Compound, Space group, Theory, Result
hexagonal Be2AlCN, "P6_3/mmc, #194", r2SCAN meta-GGA, conventional cell volume 81.10 Å³; number of formula units Z 2
SrZn, Pnma, r2SCAN meta-GGA, conventional cell volume (8 atoms) 251.3 Å³